{"formula": "As1 Rh2 Si1 Sr1", "sg": "I4mm, tetragonal", "xc": "r²SCAN", "V/N [Å3/atom]": 18.5}
{"formula": "Mg3(BO3)2", "sg": "Pnnm", "case": "Sm on Mg's site, site 4f at 0 0.5 0.19", "xc": "r²SCAN with HSE06 band edges", "remark": "further charges may be stable", "ZPL position for hole capture by a center of charge -1 [eV]": 5.16, "E_rel (h⁺ capture at q = -1) [eV]": 2.02, "avg. phonon energy (h⁺ capture at q = -1) [meV]": 104, "lower bound on the HR factor for hole capture at charge -1": 19.5, "crossing-point barrier for nonradiative multiphonon hole capture by the center in charge state -1 [eV]": 1.22, "vertical emission energy for radiative hole capture by the -1 state [eV]": 3.14}
{"formula": "Al1 Ir1 Ti4", "sg": "C2/m, monoclinic", "xc": "r²SCAN", "ΔHf [eV/atom]": -0.52}
{"formula": "Al3 C1 N1 P2 Si1", "sg": "Cm, monoclinic", "xc": "HSE06", "theoretical band-gap energy [eV]": 0.68}
{"formula": "BaAl2(P2O7)2", "sg": "P-1", "case": "holes", "xc": "HSE06 + SOC", "peak relaxation-time-normalized power factor at 300 K [×10¹⁰ W/(m K² s)]": 11, "peak relaxation-time-normalized power factor at 600 K [×10¹⁰ W/(m K² s)]": 14, "peak relaxation-time-normalized power factor at 900 K [×10¹⁰ W/(m K² s)]": 14}
{"formula": "C6H12N2O4Sn", "sg": "C2/c, monoclinic", "xc": "GGA-PBEsol", "remark": "doubtful", "electron band mass [mₑ]": 7.56}
{"formula": "ruthenium metal", "sg": "R-3m, rhombohedral", "xc": "r²SCAN+SOC", "density of electronic states g(E) within roughly 0.2 eV on either side of the Fermi level [states/eV per atom]": 0.837, "mean Fermi speed [10⁵ m/s]": 5.538}
{"formula": "Ge1 La1 Sn2", "sg": "P4/mmm, tetragonal", "xc": "r²SCAN", "principal EFG component Vzz at the La site [×10²¹ V/m²]": 3.78, "lanthanum electric field gradient (EFG) asymmetry parameter": 0.00, "modulus of the lanthanum nuclear quadrupole coupling e²Qq/h [MHz]": 18.8, "highest zero-field quadrupole resonance frequency of the La nuclei [MHz]": 4.03, "principal EFG component Vzz at the Sn site [×10²¹ V/m²]": 16.2, "tin electric field gradient (EFG) asymmetry parameter": 0.03}
{"formula": "MnFeCo14", "sg": "Cmmm", "xc": "r²SCAN", "magnetization [T]": 2.16, "spin polarization P at the Fermi energy [%]": -64}
{"formula": "Mg1 Se3 Te2 Zn4", "sg": "Cm, monoclinic", "xc": "HSE12s", "theoretical band-gap energy [eV]": 2.32}
{"formula": "CsCl-type rhodium aluminide (1 0 0) surface", "case": "terminated by half a layer of Rh over Al", "xc": "r²SCAN", "out-of-plane displacement of outer rhodium atoms (positive away from the slab centre) [Å]": -0.17}
{"formula": "Ca2 O6 Sc1 Ta1", "sg": "Fm-3m, cubic", "xc": "r²SCAN", "electron band mass [mₑ]": 0.56}